Computed values

r²SCAN gives Zr3Fe2Ir [P4/mmm] a volume dependence of the magnetic moment, ∂ln m/∂ln V of 3.89 and a bulk modulus of 130 GPa.

r²SCAN predicts that MnAs₄ [C2/m] has a volume dependence of the magnetic moment, ∂ln m/∂ln V of 1.12 and a bulk modulus of 38.3 GPa.